Computed values

Within DFT-PBEsol, MoFeB2 (space group Pnma) is found to have a calculated E_g of 0.0 eV. O₂RbSc (space group P6₃/mmc) (P = 4.5 GPa) was studied in DFT-PBEsol (remark: without LO-TO splitting), where its maximum zone-center phonon frequency (no LO-TO splitting) equals 605 cm^-1. Sr₂RuC₁₈H₁₈Br₆ (space group P-3) was studied in the Bethe-Salpeter equation (on r²SCAN's bands), where its BSE binding energy of the lowest singlet exciton equals 1.990 eV, its energy of the first non-dark singlet exciton relative to the lowest singlet equals 1849 meV and its energy of the lowest singlet exciton relative to the lowest triplet equals 481.6 meV. Within r²SCAN+D3(BJ), Al₂S₃ (space group C2/m) ((001)-plane biaxial strain: -2%) (remark: without LO-TO splitting) is found to have a maximum zone-center phonon frequency (no LO-TO splitting) of 566 cm^-1. Al₄Au₄La (space group P4₂/nmc) was studied in DFT (r2SCAN), where its average net Bader charge per La atom equals 1.64 e, its average net Bader charge per Au atom equals -2.11 e and its average net Bader charge per Al atom equals 1.70 e. Within DFT (r2SCAN), Na4Ga3Ge3O12Br (space group P-43n) is found to have a band gap pressure coefficient of 82.1 meV/GPa, a calculated volumetric deformation potential of the energy gap of -4.66 eV, a calculated a_V (lowest direct gap) of -4.66 eV and a bulk modulus −V(∂P/∂V) of 56.7 GPa. Al₄AsGaP₄ (space group R3m) was studied in revPBE0, where its calculated E_g equals 2.8 eV. Within r²SCAN+rVV10, C₁₈H₁₈AuN₆NaO₂S₆ (space group P-1) is found to have a principal component of the electric field gradient at the sodium site of 1.89 ×10²¹ V/m², an EFG asymmetry parameter η at the Na site of 0.15, a size of the Na NMR quadrupolar coupling C_Q of 4.76 MHz, a highest ν_NQR(Na) of 2.39 MHz, a principal component of the electric field gradient at the oxygen site of -13.6 ×10²¹ V/m² and an EFG asymmetry parameter η at the O site of 0.39. AgAlSe₂ (space group P-4m2) was studied in DFT-PBEsol, where its softest optical mode frequency at q = 0 (negative if unstable) equals 45.94 cm^-1 and its lattice contribution to the c-axis thermal conductivity at 300 K equals 1.169 W/m·K. Within hybrid DFT (HSE06), CsO₈PrS₂ (space group Pnna) (remark: 4f levels left out) is found to have a calculated minimum direct energy gap of 7.32 eV. Within hybrid DFT (HSE06), AgBiMg (space group P6₃mc) is found to have a softest optical mode frequency at q = 0 (negative if unstable) of 34.73 cm^-1. pyrochlore O₇Ru₂Y₂ (-1.5% [001] uniaxial strain) was studied in DFT-PBEsol (remark: doubtful), where its cell volume per atom equals 12 A^3/atom.